DFT results

Calculations on NaAl3P2Se2 (space group P-4m2) (temperature: 300, doping: 20) with a constant relaxation time in r²SCAN with spin-orbit coupling yield a CRTA Seebeck coefficient α at an n-type carrier density of 10²⁰ cm⁻³ and 300 K of -68 uV/K and a CRTA Seebeck coefficient α at a p-type carrier density of 10²⁰ cm⁻³ and 300 K of 336 uV/K.